With PBEsol, we obtain for the (110) surface of Ca2AuGa in Fm-3m (5.1 Å film) (remark: doubtful) an electronic density of states near the Fermi level (within about 0.2 eV) of 0.752 states/eV per atom.